First-principles data

compound	space group	functional	remark	ħω_p of the lowest plasmon (most conductive polarisation or polarisation average) [eV]
Bi₆NbO₁₂	R-3, rhombohedral	r²SCAN, for the best-conducting or the mean polarisation	above a zero of ε1 at 0.84 eV that is too damped to count	12.06
Sr₃Ni₄Zn₄	Immm, orthorhombic	r²SCAN, for the best-conducting or the mean polarisation	above a zero of ε1 at 6.85 eV that is too damped to count	10.68